* AgPdCa4 [P4/mcc, #124]: r2SCAN Drude plasma frequency 3.78 eV, root-mean-square Fermi velocity 4.99 ×10⁵ m/s, ρ·λ 18.8 ×10⁻¹⁶ Ω m², minimum plasma frequency 3.44 eV, ω_p,max 4.38 eV, resistivity–mean free path product along the best axis 14.7 ×10⁻¹⁶ Ω m²